trigonal strontium magnesium niobate (P-3m1, #164) | r²SCAN | magnetic moment per atom 0.0 μB per atom